We ran HSE06 on Ta4TiC2N3 [P3m1, #156] and found that its volume of the unit cell is 107.8 Å³ and its number of atoms in the cell is 10.